At the r2SCAN level, Al1 Cu1 Y4 Zn2 (space group R-3m) shows an elastic stiffness constant C11 of 121 GPa, an elastic stiffness constant C12 of 46.2 GPa, an elastic stiffness constant C13 of 33.6 GPa, an elastic stiffness constant C33 of 134 GPa, an elastic stiffness constant C44 of 34.5 GPa and an elastic stiffness constant C14 of -12.0 GPa.
According to r2SCAN+rVV10, a rhombohedral barium titanate (11-20)/Ca3BiN(110) stack has a W_sep of 1.01 J m⁻² and a smallest cross-interface atomic separation of 2.22 Å.
According to SCAN, Rb4GaI5 (space group I4) has an average electron effective mass of 0.65 mₑ.
At the HSE06+SOC level, holes in GeSbTe3 (space group R-3) shows a Seebeck coefficient at 900 K and a carrier concentration of 1e+18 cm⁻³ of -52 μV/K, a Seebeck coefficient at 900 K and a carrier concentration of 1e+19 cm⁻³ of 273 μV/K, a Seebeck coefficient at 900 K and a carrier concentration of 1e+20 cm⁻³ of 234 μV/K and a Seebeck coefficient at 900 K and a carrier concentration of 1e+21 cm⁻³ of 72 μV/K.
At the LDA level, Al1 As1 P1 Sc1 (space group R3m) shows a theoretical electronic band gap of 0.89 eV.
At the HSE12s level, Ag3 Hg2 (space group C2/m) shows a lowest zone-centre optic mode frequency (negative when imaginary) of 59.53 cm-1.
According to r2SCAN, Eu1 Li1 O4 Ti1 (space group Pbcm) has a ratio of bulk to shear moduli (K/G) of 2.22, a longitudinal acoustic velocity of 5.81 km/s, a transverse sound velocity of 3.08 km/s, a Debye sound velocity v_D of 3.45 km/s, a θ_D of 452 K and a theoretical minimum κ_L of 1.3 W/(m K).
According to r2SCAN+rVV10, Al1 Ge3 Sr2 (space group Pnma) has a bulk modulus K of 50 GPa.